Calculated properties

| Formula | Theory | Remark | Result |
|---|---|---|---|
| junction between In0.125Al0.375Ga0.5P and GaAsP (62.5% P), strained to GaP (001) | HSE06 + SOC | - | conduction-band offset (second layer minus the first layer) 0.241 eV; valence-band offset (first layer minus the second layer) -0.434 eV; computed band gap of the first layer 2.08 eV; computed band gap of the second layer 1.89 eV |
| junction between SiGe (37.5% Ge) and Si0.3125Ge0.59375Sn0.09375, strained to Ge (110) | HSE06 + SOC | - | conduction-band offset (second layer minus the first layer) 0.206 eV; valence-band offset (first layer minus the second layer) -0.264 eV; computed band gap of the first layer 0.867 eV; computed band gap of the second layer 0.810 eV |
| In0.3125Ga0.6875As0.25P0.75/In0.125Ga0.875As0.625P0.375 on GaAs(001) | HSE06 + SOC | - | conduction-band offset (second layer minus the first layer) -0.071 eV; valence-band offset (first layer minus the second layer) -0.175 eV; computed band gap of the first layer 1.732 eV; computed band gap of the second layer 1.486 eV |
| In0.1875Al0.8125As0.4375Sb0.5625/AlP0.25Sb0.75 on InP0.8125Sb0.1875(001) | HSE06 + SOC | - | conduction-band offset (second layer minus the first layer) -0.172 eV; valence-band offset (first layer minus the second layer) -0.008 eV; computed band gap of the first layer 1.509 eV; computed band gap of the second layer 1.330 eV |
| junction between In0.4375Ga0.5625P0.4375Sb0.5625 and In0.25Ga0.75P0.375Sb0.625, strained to InAs0.4375P0.5625 (110) | HSE06 + SOC | - | conduction-band offset (second layer minus the first layer) -0.0181 eV; valence-band offset (first layer minus the second layer) -0.0772 eV; computed band gap of the first layer 0.654 eV; computed band gap of the second layer 0.558 eV |
| In0.5Al0.5As/In0.625Ga0.375As on InP(001) | HSE06 + SOC | - | conduction-band offset (second layer minus the first layer) -0.595 eV; valence-band offset (first layer minus the second layer) -0.298 eV; computed band gap of the first layer 1.43 eV; computed band gap of the second layer 0.536 eV |
| junction between AlGaSb (75% Al) and AlGaSb (56.25% Al), strained to GaSb (001) | HSE06 + SOC | - | conduction-band offset (second layer minus the first layer) -0.036 eV; valence-band offset (first layer minus the second layer) -0.082 eV; computed band gap of the first layer 1.350 eV; computed band gap of the second layer 1.232 eV |
| Ge/Si0.53125Ge0.46875 on Si(001) | HSE06 + SOC | - | conduction-band offset (second layer minus the first layer) -0.229 eV; valence-band offset (first layer minus the second layer) 0.573 eV; computed band gap of the first layer 0.455 eV; computed band gap of the second layer 0.799 eV |
| junction between AlSb and AlGaSb (12.5% Al), strained to InAs (001) | HSE06 + SOC | - | conduction-band offset (second layer minus the first layer) -0.295 eV; valence-band offset (first layer minus the second layer) -0.392 eV; computed band gap of the first layer 1.419 eV; computed band gap of the second layer 0.733 eV |
| InP0.875Sb0.125/GaP0.375Sb0.625 on InP(001) | HSE06 + SOC | - | conduction-band offset (second layer minus the first layer) 0.507 eV; valence-band offset (first layer minus the second layer) -0.453 eV; computed band gap of the first layer 0.925 eV; computed band gap of the second layer 0.979 eV |
| junction between InGaP (87.5% In) and InAsP (12.5% P), strained to In0.6875Al0.3125As (001) | HSE06 + SOC | - | conduction-band offset (second layer minus the first layer) -0.417 eV; valence-band offset (first layer minus the second layer) -0.351 eV; computed band gap of the first layer 1.203 eV; computed band gap of the second layer 0.436 eV |
| junction between CdSe and Zn0.5625Cd0.25Mg0.1875Te, strained to ZnTe (110) | HSE06 + SOC | - | conduction-band offset (second layer minus the first layer) 1.24 eV; valence-band offset (first layer minus the second layer) -0.772 eV; computed band gap of the first layer 1.38 eV; computed band gap of the second layer 1.85 eV |
| junction between La0.5Bi0.5Sc0.5In0.5O3 and Ba0.5Ca0.5Hf0.5Sn0.5O3, strained to Ba0.5Ca0.5Hf0.5Sn0.5O3 (001) | a dielectric-dependent hybrid + SOC | this method failed a lab check: barrier for electrons | conduction-band offset (second layer minus the first layer) 1.067 eV |
| junction between In0.125Al0.875As0.875Sb0.125 and AlGaAs (18.75% Al), strained to GaAs (001) | HSE06 + SOC | - | conduction-band offset (second layer minus the first layer) 0.030 eV; valence-band offset (first layer minus the second layer) -0.079 eV; computed band gap of the first layer 1.583 eV; computed band gap of the second layer 1.534 eV |
| junction between Hg0.25Mg0.75S0.5625Te0.4375 and InAs, strained to InAs (110) | HSE06 + SOC | this method failed a lab check: barrier for electrons | conduction-band offset (second layer minus the first layer) -0.726 eV |
| junction between SiGe (84.375% Ge) and Ge, strained to Si0.25Ge0.75 (001) | HSE06 + SOC | - | conduction-band offset (second layer minus the first layer) -0.033 eV; valence-band offset (first layer minus the second layer) -0.162 eV; computed band gap of the first layer 0.899 eV; computed band gap of the second layer 0.704 eV |